Simulation summary

formula, space group, case, method, result, experiment
matlockite-type BaFCl, #129, +3.6% shear strain between [001] and [110], r2SCAN+D4, "frequency of the lowest Γ-point optical mode (negative values denote imaginary frequencies) 82.35 cm^-1; orientationally averaged electronic relative permittivity ε_r,∞ 2.829; polarization-averaged long-wavelength refractive index 1.682", "unstrained BaFCl (tetragonal, P4/nmm): refractive index 1.64 (at 589 nm)"
MgZnIn4O8, F-43m, -2.25% uniaxial strain along [111], DFT-r2SCAN, "frequency of the lowest Γ-point optical mode (negative values denote imaginary frequencies) 79.52 cm^-1; mean κ_lat (T = 300 K) 18.89 W m⁻¹ K⁻¹; κ_L (⊥ c, 300 K) 18.91 W m⁻¹ K⁻¹; lattice thermal conductivity κ_L along c at room temperature 18.84 W m⁻¹ K⁻¹; direction-averaged lattice contribution to the thermal conductivity at room temperature with every element isotopically pure 19.00 W m⁻¹ K⁻¹", -
Ti2AgH2, #139, -, DFT-r2SCAN, frequency of the lowest Γ-point optical mode (negative values denote imaginary frequencies) 132.1 cm^-1, -
SrPdBr6, R-3, -, DFT-r2SCAN, frequency of the lowest Γ-point optical mode (negative values denote imaginary frequencies) 52.66 cm^-1, -